When the double perovskite NiMnIn₂O₆(010) surface (outermost layer O, subsurface O and InO, from the bulk band edges) is calculated with r²SCAN+U, the surface electron affinity is 4.7 eV.
When the MgHg₂Te₃(100) surface (No. 36) (20.6 Å thick layer) is calculated with r2SCAN, the surface electron affinity is 4.3 eV.
We ran HSE06 on the SrNi₂F₆(10-10) surface (No. 162) (outermost layer Ni, subsurface 2 F, from the bulk band edges) and found that its surface electron affinity is 1.9 eV.
We ran r2SCAN on the Ca₂ScTaO₆(010) surface (No. 11) (outermost layer 2 O, subsurface ScTa, from the bulk band edges) and found that its surface electron affinity is 2.5 eV.
We ran r²SCAN+rVV10 on the Ba₃OS₂(10-11) surface (No. 164) (outermost layer half a plane of O, subsurface Ba, from the bulk band edges) and found that its surface electron affinity is 1.9 eV.
When the (001) surface of Ag2Cu2TeO6 (C2/m) (ending in half a plane of Ag over 2 O, from the bulk band edges) is calculated with r2SCAN, the surface electron affinity is 3.0 eV.
When the CaNi(CO₃)₂(10-14) surface (No. 148) (outermost layer O, subsurface O and C, from the bulk band edges) is calculated with r²SCAN+U, the surface electron affinity is 2.7 eV.
We ran r²SCAN+rVV10 on the (101) surface of AgMg2InSe4 (I-42m) (ending in half a plane of Ag over Se, from the bulk band edges) and found that its surface electron affinity is 4.3 eV.